Computed values

crystal  functional  remark  result
TiO2(101) [P42/mnm] with a L12 NbRh3(111) overlayer  r2SCAN+rVV10  this method failed a lab check: work of separation  work of separation 2.29 J/m²
wurtz-stannite Cu2HgSiSe4(010) with a cubic Ba3SnO(111) overlayer  r2SCAN+rVV10  this method failed a lab check: work of separation  work of separation 1.21 J/m²
P63/mmc Zr2InN(0001) on Cmcm InPO4(001)  r2SCAN+rVV10  this method failed a lab check: work of separation  work of separation 3.20 J/m²
tetragonal AlGaAs2(112) [zincblende (110)] with a cubic BaSe(100) overlayer  r2SCAN+rVV10  -  work of separation 0.417 J/m²; shortest distance across 2.51 Å; interface dipole -1.56 eV
cubic Na2S(111) with a rhombohedral TlBiS2(0001) overlayer  r2SCAN+rVV10  -  work of separation 0.32 J/m²; shortest distance across 2.74 Å; interface dipole 1.16 eV
I-4 Cu2ZnSnSe4(100) on Pnnm RuP2(101)  r2SCAN+rVV10  -  work of separation 1.55 J/m²; shortest distance across 2.27 Å; interface dipole -0.329 eV
F-43m GaAs(110) on I-42d CuGaSe2(110)  r2SCAN+rVV10  -  work of separation 1.36 J/m²; shortest distance across 2.33 Å; interface dipole -0.120 eV
Fm-3m Ag(100) on I-42m Cu2HgSiTe4(001)  r2SCAN+rVV10  this method failed a lab check: work of separation  work of separation 0.965 J/m²
orthorhombic Ag2O3(010) with a rhombohedral CaCN2(01-12) overlayer  r2SCAN+rVV10  -  work of separation 2.00 J/m²; shortest distance across 2.11 Å; interface dipole -1.40 eV
hexagonal SrAg5(11-21) with an orthorhombic Mo2C(010) overlayer  r2SCAN+rVV10  -  work of separation 2.55 J/m²; shortest distance across 2.31 Å
I-42d AgGaS2(101) on P63/mmc AgAlO2(10-10)  r2SCAN+rVV10  -  work of separation 0.776 J/m²; shortest distance across 1.91 Å; interface dipole 1.00 eV
zinc-blende AlSb(100) with a trigonal Ti2O(0001) overlayer, lattice match 4  r2SCAN+rVV10  this method failed a lab check: work of separation  work of separation 2.55 J/m²
fcc Au(100) with a hexagonal MoN(10-10) overlayer  r2SCAN+rVV10  -  work of separation 2.28 J/m²; shortest distance across 2.16 Å; contact potential -0.894 eV
tetragonal Fe2B(211) with a cubic LaCd(110) overlayer  r2SCAN+rVV10  -  work of separation 2.92 J/m²; shortest distance across 2.55 Å; contact potential -1.54 eV
tetragonal SrTiN2(001) with a tetragonal Ni3P(100) overlayer  r2SCAN+rVV10  this method failed a lab check: work of separation  work of separation 1.91 J/m²
chalcopyrite AgAlTe2(101) with a fcc Pt(111) overlayer  r2SCAN+rVV10  this method failed a lab check: work of separation  work of separation 2.16 J/m²